Computed values

WC run on W-Ti compound W₄Ti in No. 166 (remark: doubtful: it includes the strain energy of another functional's geometry) finished: formation energy per atom = -0.11 eV per atom
r²SCAN+rVV10 run on In1 Na1 Po2 in No. 33 finished: formation energy per atom = -0.50 eV per atom
SevenNet-l3i5 (machine-learned potential) run on magnesium mercury sulfide (MgHgS₂) in No. 115 finished: formation energy per atom = -0.76 eV per atom
r²SCAN run on Al2 Cu2 P7 Si3 in No. 1 finished: formation energy per atom = -0.37 eV per atom
r²SCAN run on strontium gold antimonide (SrAuSb) in No. 194 finished: formation energy per atom = -1.02 eV per atom
r²SCAN run on F3 I1 Na1 Sb1 in No. 2 finished: formation energy per atom = -2.20 eV per atom
GGA-PBE run on MgIrSn3 in P3121 finished: formation energy per atom = -0.24 eV per atom
r²SCAN+rVV10 run on hafnium tantalum niobium oxide (Hf₄TaNb₃O₁₈) in No. 1 finished: formation energy per atom = -3.40 eV per atom